DFT results

Calculations on Ba2Pd5Si4 [Fmmm] with r²SCAN yield an ωp of 4.05 eV, a Fermi velocity vF (rms) of 5.50 ×10⁵ m/s, a λ × ρ0 of 17.1 ×10⁻¹⁶ Ω m², a lowest free-carrier plasma energy of 3.67 eV, a plasma frequency along the direction where it is highest of 4.29 eV and an electrical resistivity times electron mean free path (ρ·λ) for transport along the best axis of 15.0 ×10⁻¹⁶ Ω m².
With r²SCAN, we obtain for Y2Pt4InGe3 [P-4m2] an ωp of 4.77 eV, a Fermi velocity vF (rms) of 5.70 ×10⁵ m/s, a λ × ρ0 of 12.8 ×10⁻¹⁶ Ω m², a lowest free-carrier plasma energy of 4.67 eV, a plasma frequency along the direction where it is highest of 4.82 eV and an electrical resistivity times electron mean free path (ρ·λ) for transport along the best axis of 11.7 ×10⁻¹⁶ Ω m².
Calculations on MgGa4Sn [P-1] with r²SCAN yield an ωp of 5.27 eV, a Fermi velocity vF (rms) of 8.56 ×10⁵ m/s, a λ × ρ0 of 16.3 ×10⁻¹⁶ Ω m², a lowest free-carrier plasma energy of 4.48 eV, a plasma frequency along the direction where it is highest of 6.12 eV and an electrical resistivity times electron mean free path (ρ·λ) for transport along the best axis of 12.8 ×10⁻¹⁶ Ω m².
With r²SCAN, we obtain for Ti6Al2O [P-3m1] an ωp of 1.52 eV, a Fermi velocity vF (rms) of 1.45 ×10⁵ m/s, a λ × ρ0 of 35.1 ×10⁻¹⁶ Ω m², a lowest free-carrier plasma energy of 1.28 eV, a plasma frequency along the direction where it is highest of 1.90 eV and an electrical resistivity times electron mean free path (ρ·λ) for transport along the best axis of 26.9 ×10⁻¹⁶ Ω m².
With r²SCAN, we obtain for VAlB [Cmcm] an ωp of 3.97 eV, a Fermi velocity vF (rms) of 3.52 ×10⁵ m/s, a λ × ρ0 of 12.9 ×10⁻¹⁶ Ω m², a lowest free-carrier plasma energy of 1.88 eV, a plasma frequency along the direction where it is highest of 5.32 eV and an electrical resistivity times electron mean free path (ρ·λ) for transport along the best axis of 7.62 ×10⁻¹⁶ Ω m².
With r²SCAN, we obtain for Cu3Ta14S24 [P1] an ωp of 1.42 eV, a Fermi velocity vF (rms) of 2.39 ×10⁵ m/s, a λ × ρ0 of 64.1 ×10⁻¹⁶ Ω m², a lowest free-carrier plasma energy of 1.23 eV, a plasma frequency along the direction where it is highest of 1.68 eV and an electrical resistivity times electron mean free path (ρ·λ) for transport along the best axis of 46.2 ×10⁻¹⁶ Ω m².
Calculations on Mg6IrAg3 [P2_1/m] with r²SCAN yield an ωp of 5.03 eV, a Fermi velocity vF (rms) of 7.37 ×10⁵ m/s, a λ × ρ0 of 15.3 ×10⁻¹⁶ Ω m², a lowest free-carrier plasma energy of 4.47 eV, a plasma frequency along the direction where it is highest of 5.75 eV and an electrical resistivity times electron mean free path (ρ·λ) for transport along the best axis of 12.0 ×10⁻¹⁶ Ω m².
Calculations on Ca2AuTe [Cmcm] with r²SCAN+rVV10 yield an ωp of 3.10 eV, a Fermi velocity vF (rms) of 5.07 ×10⁵ m/s, a λ × ρ0 of 30.4 ×10⁻¹⁶ Ω m², a lowest free-carrier plasma energy of 0.91 eV, a plasma frequency along the direction where it is highest of 3.92 eV and an electrical resistivity times electron mean free path (ρ·λ) for transport along the best axis of 18.8 ×10⁻¹⁶ Ω m².
Calculations on Ag3SiS4 [I-42m] with r²SCAN yield an ωp of 2.00 eV, a Fermi velocity vF (rms) of 1.83 ×10⁵ m/s, a λ × ρ0 of 23.8 ×10⁻¹⁶ Ω m², a lowest free-carrier plasma energy of 1.54 eV, a plasma frequency along the direction where it is highest of 2.19 eV and an electrical resistivity times electron mean free path (ρ·λ) for transport along the best axis of 20.3 ×10⁻¹⁶ Ω m².
With r²SCAN+rVV10, we obtain for Ag2ICl4 [C2/m] an ωp of 1.22 eV, a Fermi velocity vF (rms) of 1.49 ×10⁵ m/s, a λ × ρ0 of 55.2 ×10⁻¹⁶ Ω m², a lowest free-carrier plasma energy of 0.42 eV, a plasma frequency along the direction where it is highest of 1.99 eV and an electrical resistivity times electron mean free path (ρ·λ) for transport along the best axis of 21.6 ×10⁻¹⁶ Ω m².
With r²SCAN, we obtain for ZrNb2Mn3 [P4/mmm] an ωp of 4.54 eV, a Fermi velocity vF (rms) of 3.90 ×10⁵ m/s, a λ × ρ0 of 9.94 ×10⁻¹⁶ Ω m², a lowest free-carrier plasma energy of 2.39 eV, a plasma frequency along the direction where it is highest of 5.30 eV and an electrical resistivity times electron mean free path (ρ·λ) for transport along the best axis of 7.39 ×10⁻¹⁶ Ω m².
With r²SCAN, we obtain for LaRuIrGa2 [I-4m2] an ωp of 2.42 eV, a Fermi velocity vF (rms) of 3.49 ×10⁵ m/s, a λ × ρ0 of 33.7 ×10⁻¹⁶ Ω m², a lowest free-carrier plasma energy of 2.33 eV, a plasma frequency along the direction where it is highest of 2.47 eV and an electrical resistivity times electron mean free path (ρ·λ) for transport along the best axis of 31.5 ×10⁻¹⁶ Ω m².